Simulation summary

With r2SCAN+rVV10, we obtain for CmTc2O8 in #164 an energy of formation including the spin-orbit interaction of -1.957 eV per atom and a DOS at the Fermi level (SOC included) of 0.52 per eV per atom.